First-principles data

## MgTiIr2 [Fm-3m]
r²SCAN results
vibrational entropy S_vib at T = 50 K: 8.0 J/(mol K)
vibrational entropy S_vib at T = 100 K: 32.0 J/(mol K)
vibrational entropy S_vib at T = 200 K: 78.4 J/(mol K)
vibrational entropy S_vib at T = 298 K: 112.4 J/(mol K)
vibrational entropy S_vib at T = 600 K: 178.4 J/(mol K)
vibrational entropy S_vib at T = 1000 K: 228.4 J/(mol K)

## iron distannide (FeSn2) [Fmmm]
PBEsol+DMFT results
Sommerfeld coefficient γ: 47.58 mJ/(mol K²)